First-principles data

When SnTiS4 in P3m1 is calculated with LDA, the cell volume V is 120.3 Å³ and the number of atoms in the cell is 6.

We ran r2SCAN+U on Ga$_7$Ti$_8$AsF$_{48}$ in P$\bar{1}$ and found that its volume of the unit cell is 810.9 Å³ and its number of atoms in the cell is 64.

We ran MACE-MPA-0 (machine-learned potential) on Li3Sb in Fm-3m and found that its volume of the conventional unit cell is 282.2 Å³ and its number of formula units Z is 4.

We ran PET-OMat-S (machine-learned potential) on Be3Hg2ZnS6 in P3m1 and found that its unit-cell volume is 229.5 Å³ and its number of formula units Z is 1.